compound	symmetry	method	cell volume [Å³]	number of formula units Z
GaAlAsP	P3m1	WC	86.93	1